DFT results

At the DFT-PBEsol level, trigonal Y3As2Bi (P-3m1) shows a cell volume (6 atoms) of 154.5 Å³ and a volume per atom of 25.75 Å³.

According to r2SCAN+U, monoclinic RbBaNiO3 (C2/m) has a cell volume of 437.5 Å³, a number of formula units Z of 4 and a volume per atom of 18.23 Å³.

According to DFT-PBE, B2 FeRh has a cell volume (2 atoms) of 27.23 Å³.

At the MACE-MPA-0 (machine-learned potential) level, spinel MgRh2O4 (Fd-3m) shows a cell volume of 649.6 Å³ and a number of formula units Z of 8.

At the rev-vdW-DF2 level, hcp Cd shows a cell volume (2 atoms) of 43.68 Å³ and a volume per atom of 21.84 Å³.

At the DFT-r2SCAN level, Zr2Co5AlB2 (P4/mbm) shows a cell volume of 229.8 Å³ and a number of atoms in the cell of 20.

At the r2SCAN+rVV10 level, rhombohedral Na2PbGeCl6 (R3) shows a cell volume (hexagonal axes) of 811.5 Å³ and a number of atoms in the cell of 30.

According to r2SCAN+D3(BJ), monoclinic C6H8N2O2 (P2_1/c) has a cell volume of 303.0 Å³ and a number of atoms in the cell of 36.